DFT results

We ran HSE06 on Ba2ZnSn in #225 and found that its unit cell volume is 592.4 Å³ and its number of atoms in the cell is 16. When Ba2CaUO6 in #14 is calculated with r2SCAN, the unit cell volume is 327.6 Å³, the number of formula units Z is 2 and the volume per atom is 16.38 Å³. When Sc8FeGa3 in #186 is calculated with r2SCAN, the unit cell volume (24 atoms) is 484.1 Å³. When PbMgS2 in #140 is calculated with r2SCAN, the volume of the conventional unit cell (Z = 4) is 351.1 Å³. We ran TPSS on TaGa2 in #123 and found that its cell volume is 61.11 Å³ and its number of formula units Z is 1. We ran TM on NbAl5 in #155 and found that its cell volume V (hexagonal axes) is 285.7 Å³ and its number of atoms in the cell is 18. When Cs2MgGe4 in #216 is calculated with r2SCAN, the conventional cell volume is 902.2 Å³ and the number of atoms in the cell is 28. When Ba2SrAu2Zn2As4 in #12 is calculated with PBEsol, the unit cell volume (44 atoms) is 1089 Å³. When HfZrCN in #156 is calculated with PET-OMat-S (machine-learned potential), the cell volume V is 49.55 Å³ and the number of formula units Z is 1. When ZrAu2 in #139 is calculated with r2SCAN, the unit cell volume is 112.7 Å³ and the number of formula units Z is 2. When tusionite (MnSn(BO3)2) is calculated with r²SCAN+U, the conventional cell volume (hexagonal axes) is 303.9 Å³ and the number of formula units Z is 3. We ran r²SCAN+rVV10 on Ti3Te4 in #166 and found that its unit cell volume (hexagonal axes) is 529.8 Å³, its number of atoms in the cell is 21 and its volume per atom is 25.23 Å³. We ran r2SCAN on Rb2SnCl4 in #12 and found that its volume of the unit cell is 444.2 Å³ and its number of formula units Z is 2. We ran r²SCAN+U on Hf3V4O16 in #2 and found that its volume of the conventional unit cell is 508.8 Å³ and its number of formula units Z is 2. We ran rev-vdW-DF2 on Ti2SnS3Se3 in #156 and found that its cell volume V is 195.4 Å³ and its number of atoms in the cell is 9. When TiVC in I-42d is calculated with r2SCAN, the volume of the conventional unit cell is 288.0 Å³, the number of formula units Z is 8 and the volume per atom is 12.00 Å³.